Simulation summary

Hf5S6Te4 [P3m1], +1.5% biaxial strain in the (0001) plane
functional: r2SCAN+D3(BJ)
average volume per atom: 26.0 Å^3/atom

V2RhPt8 [C2/m]
functional: DFT-r2SCAN
magnetic moment on the vanadium atom: 1.11 Bohr magnetons
magnetic moment on the rhodium atom: -0.25 Bohr magnetons

a-Hf₂₅.₁Ta₇.₁O₆₇.₈
functional: r2SCAN+rVV10
remark: a learned potential made the glass
minimum thermal conductivity at 300 K (Cahill-Pohl model): 0.87 W/(m·K)
Cahill-Pohl minimum thermal conductivity at high temperature: 0.96 W/(m·K)
P-wave velocity V_P: 4.63 km s⁻¹
transverse sound velocity v_t: 2.35 km s⁻¹

amorphous germanium-arsenic-selenium (41 at.% Ge, 21 at.% As and 38 at.% Se)
functional: r2SCAN with HSE06's shift
remark: a learned potential made the glass
n at 1550 nm: 3.597

tetragonal CuGa₃As₂Se₂ [P4̄m2, #115]
functional: DFT-r2SCAN
lowest optical-branch frequency at the BZ center (negative for an imaginary mode): 58.23 cm⁻¹

monoclinic Ba₄Bi₃SbO₁₂ [C2/m, #12]
functional: r2SCAN + SOC
remark: The undoped crystal's own electrons and holes change the coefficient by 10 μV/K or more up to 10¹⁸ per cm³ at 900 K, and the second set's often at heavier doping and lower temperature too. Those values hang on the gap, and on giving electrons and holes the same relaxation time. r2SCAN usually makes a gap too narrow. HSE06 gives these bands a gap of 1.33 eV
undoped Seebeck coefficient α at 600 K (scattering rate ∝ DOS): -624 uV/K
undoped Seebeck coefficient α at 900 K (scattering rate ∝ DOS): -344 uV/K

orthorhombic Ga₅N₃O₃ [Pmm2, #25]
functional: DFT-HSE06
transverse elastic wave velocity in the polycrystal: 3.191 km s⁻¹
Debye temperature (elastic): 458.8 K

tetragonal GaSbSe₄ [P4̄2c, #112]
functional: rVV10
average volume per atom: 32.6 Å^3/atom